Calculated properties

- CaCd2Zn2Te5 (Imm2, orthorhombic): LDA cell volume (20 atoms) 646.6 Å³
- rock-salt caesium chloride (Fm-3m, cubic): RPBE unit cell volume 390.5 Å³, number of atoms in the cell 8